Computed values

C16H28Cl2Pt [P-1] by r²SCAN+rVV10 => cohesive energy Ec including the spin-orbit interaction 4.35 eV per atom
Lu2Ta2O7Cl2 [C2/m] by DFT (r2SCAN) => cohesive energy Ec including the spin-orbit interaction 6.74 eV per atom